[DFT (r2SCAN)] LaPd₂Pt₃ (space group P6/mmm): magnetic moment = 0.00 μB/formula unit
[r2SCANh] scheelite-type scandium vanadate (space group I4₁/a): magnetic moment = 0.00 μB/formula unit
[DFT (r2SCAN)] FeV₃ (space group Pm3̄n): magnetic moment = 0.00 μB per formula unit
[BEEF-vdW] Ru2Co3Ni5Ag6 (space group P1) (remark: another spin order may be lower): magnetic moment = 8.34 μB/formula unit
[r2SCAN+U] Mo₂O₁₄Tc₃Th (space group R3̄m): net magnetic moment = 0.00 μB/formula unit
[r2SCAN+rVV10] Lu3BiS6 (space group C2/m): magnetic moment per formula unit = 0.00 μB
[hybrid DFT (HSE06)] As₂Cu (space group P2₁/c): total spin moment = 0.00 μB/formula unit
[DFT (r2SCAN)] CsGaH4 (space group Pnma): magnetic moment = 0.00 μB/formula unit